First-principles data

Compound & Space group & Theory & Remark & Result \\
\hline
SrRuO3 & R-3c & DFT (r2SCAN) & - & density of states at the Fermi level 0.23 per eV per atom \\
Rb3Ho2TmTe6 & C2/m & r2SCAN+rVV10 & 4f levels left out & formation energy relative to the convex hull 0.0 meV per atom; D_calc 5.83 g cm⁻³ \\
Zr2W3Si4 & Pnma & DFT (r2SCAN) & - & volume 16 Å3/atom \\
Fe9Ti7O24 & P1 & r2SCAN+U & - & hole mass mh at 4° off the b-axis 19 mₑ; effective hole mass along a direction tilted 2° from the normal to the a–b plane 34 mₑ \\